DFT results

With r2SCAN meta-GGA, we obtain for cubic Sr4Ag (Pm-3m) an energy above the hull (EAH) of 33 meV per atom, an E_coh of 2.10 eV/atom, a Fermi-level density of states of 0.79 per eV per atom, a bare Sommerfeld coefficient of 9.30 mJ/(mol K²) and a density of 3.05 g/cc.
With PBEsol+DMFT, we obtain for tetragonal Pb2RuTaO6 (P4/mmm) an electronic specific heat coefficient of 25.87 mJ/(mol K²).